## Ti₂MoAu in P4/mmm
DFT (r2SCAN) results
average Ti Bader charge: 1.25 e
average Mo Bader charge: -1.05 e
average Au Bader charge: -1.44 e